{"compound": "RbTaSe3", "space_group": "P63mc", "method": "r²SCAN+rVV10", "unit cell volume (Z = 2) [Å³]": 286.7, "volume per atom [Å³]": 28.67}
{"compound": "ordered LiBaP₀.₅As₀.₅", "space_group": "P6̄m2, No. 187", "method": "SCAN+rVV10", "unit cell volume [Å³]": 156.6, "number of atoms in the cell": 6}
{"compound": "InAu₂Ta₂", "space_group": "I4/mmm, No. 139", "method": "PBEsol", "unit cell volume (10 atoms) [Å³]": 183.9}
{"compound": "ordered SnS₁.₅Se₀.₅", "space_group": "Cm, No. 8", "method": "PET-OMAD-S+D3(BJ) (machine-learned potential)", "unit cell volume [Å³]": 260.5, "number of atoms in the cell": 12}
{"compound": "InRh₂Mg", "space_group": "Fm3̄m, No. 225", "method": "TM", "unit cell volume [Å³]": 247.9, "number of atoms in the cell": 16, "volume per atom [Å³]": 15.49}
{"compound": "BiPtSb", "space_group": "R3, No. 146", "method": "PBEsol", "unit cell volume (hexagonal axes) [Å³]": 859.5, "number of atoms in the cell": 36}
{"compound": "delafossite CoPdO₂", "space_group": "R3̄m, No. 166", "method": "PET-OMat-S (machine-learned potential)", "unit cell volume (hexagonal axes) [Å³]": 126.1, "number of atoms in the cell": 12, "volume per atom [Å³]": 10.51}
{"compound": "Mg₄SSeTe₂", "space_group": "R3m, No. 160", "method": "PBEsol", "unit cell volume (hexagonal axes) [Å³]": 686.0, "number of formula units Z": 3}
{"compound": "WMnCo2", "space_group": "P4/mmm", "method": "r²SCAN", "unit cell volume (Z = 1) [Å³]": 51.24}
{"compound": "Cs₂GeF₂Cl₄", "space_group": "I4/mmm, No. 139", "method": "r²SCAN+D3(BJ)-ATM", "unit cell volume [Å³]": 496.6, "number of formula units Z": 2}
{"compound": "In₂BrCl", "space_group": "Amm2, No. 38", "method": "HSEsol", "unit cell volume [Å³]": 237.7, "number of formula units Z": 2}
{"compound": "SnSi₃O₈", "space_group": "P2/m, No. 10", "method": "rigid-ion Morse (force field)", "unit cell volume [Å³]": 110.2, "number of formula units Z": 1, "volume per atom [Å³]": 9.181}
{"compound": "InNbO4", "space_group": "P-4m2", "method": "PBEsol", "unit cell volume [Å³]": 66.92, "number of atoms in the cell": 6, "volume per atom [Å³]": 11.15}
{"compound": "TiBr4", "space_group": "Pa-3", "method": "LAK", "unit cell volume (Z = 8) [Å³]": 1403}
{"compound": "Cs₁₀AsPS₈Cl₄", "space_group": "Imm2, No. 44", "method": "HSEsol", "unit cell volume (48 atoms) [Å³]": 1840}
{"compound": "L21 AlCu₂Mn", "method": "MACE-MPA-0 (machine-learned potential)", "unit cell volume (16 atoms) [Å³]": 210.0}
{"compound": "Sr₂BaS₃", "space_group": "P3̄m1, No. 164", "method": "r²SCAN+D3(BJ)", "unit cell volume [Å³]": 173.4, "number of atoms in the cell": 6, "volume per atom [Å³]": 28.90}
{"compound": "Sr2NbZrO6", "space_group": "P4/mmm", "method": "SevenNet-0 (machine-learned potential)", "unit cell volume [Å³]": 142.6, "number of atoms in the cell": 10}
{"compound": "ScSbSe₃", "space_group": "R3m, No. 160", "method": "r²SCAN+rVV10", "unit cell volume (hexagonal axes) [Å³]": 382.3, "number of formula units Z": 3, "volume per atom [Å³]": 25.49}
{"compound": "PdMg₃", "space_group": "P6₃/mmc, No. 194", "method": "r²SCAN", "unit cell volume [Å³]": 155.0, "number of formula units Z": 2}
{"compound": "CuAg₇", "space_group": "P4/mmm, No. 123", "method": "EAM (force field)", "unit cell volume (Z = 1) [Å³]": 131.4, "volume per atom [Å³]": 16.42}
{"compound": "K5CuSb2", "space_group": "R-3m", "method": "PET-OMat-S (machine-learned potential)", "unit cell volume (hexagonal axes) [Å³]": 883.7, "number of atoms in the cell": 24}
{"compound": "AuSbTeSe", "space_group": "R3m, No. 160", "method": "r²SCAN", "unit cell volume (hexagonal axes) [Å³]": 302.4, "number of atoms in the cell": 12}
{"compound": "Ge₂Si", "space_group": "P3m1, No. 156", "method": "Tersoff (force field)", "unit cell volume [Å³]": 260.5, "number of formula units Z": 4}